Simulation summary

TiV2Mn2 (space group #139) | r2SCAN | total spin moment per formula unit: 0.00 μB
CaMnSn (space group #129) | LAK (remark: not the ground state) | total spin moment per formula unit: 4.32 μB
HfBeAs (space group P-6m2) | r2SCAN+rVV10 | total spin moment per formula unit: 0.00 μB
Y16Bi15CrO48 (space group #1) | r2SCAN (remark: the magnetic order is undecided) | total spin moment per formula unit: 3.00 μB
TiFeCoAl (space group #129) | PBEsol | total spin moment per formula unit: 0.00 μB
Sc3CoC4 (space group Immm) | r2SCAN | total spin moment per formula unit: 0.00 μB
HgMnO3 (space group #62) | r2SCAN+U | total spin moment per formula unit: 3.0 μB
HoCu3Fe4O12 (space group Im-3) | r2SCAN (remark: 4f moments left out) | total spin moment per formula unit: 13.99 μB
LiBaInTe2 (space group R3m) | r2SCAN | total spin moment per formula unit: 0.00 μB
RbK2VF5 (space group #71) | r2SCAN+U | total spin moment per formula unit: 0.00 μB
DyNiIn2 (space group Cmcm) | MS-PBEl (remark: another spin order may be lower) | total spin moment per formula unit: 4.74 μB
Sr2TiMnO6 (space group #123) | TPSS (remark: other calculations of this phase find no net moment) | total spin moment per formula unit: 2.99 μB
Na2HgTl3Bi2 (space group #65) | r2SCAN | total spin moment per formula unit: 0.00 μB
AuGaS2 (space group #72) | HSEsol | total spin moment per formula unit: 0.00 μB
Co2ZnAl3 (space group P4/mmm) | optB86b-vdW (remark: other calculations of this phase find no net moment) | total spin moment per formula unit: 0.50 μB
NaMgSiTeSe2 (space group #12) | r2SCAN | total spin moment per formula unit: 0.00 μB
K3CaV2O8 (space group #12) | r2SCAN | total spin moment per formula unit: 0.00 μB
Hf2FeAu (space group #123) | r2SCAN | total spin moment per formula unit: 0.00 μB
FeCoPdNi (space group #47) | PBE (remark: another spin order may be lower) | total spin moment per formula unit: 5.52 μB
ZrTaNi6 (space group #187) | r2SCAN | total spin moment per formula unit: 0.00 μB
H3SI (space group #160) | r2SCAN | total spin moment per formula unit: 0.00 μB
Sc4Fe3Ga16 (space group P4/mmm) | r2SCAN | total spin moment per formula unit: 0.00 μB
K2TcI2Cl4 (space group #12) | r2SCAN+rVV10 | total spin moment per formula unit: 0.00 μB
Fe3IrP8 (space group #10) | r2SCAN (remark: the magnetic order is undecided) | total spin moment per formula unit: 0.93 μB